Computed values

formula & symmetry & case & theory & Seebeck coefficient without doping at 300 K on which both models of scattering agree [μV/K] \\
\hline
HoCuPF & No. 129 & temperature: 300 & DFT (r2SCAN) & -35 \\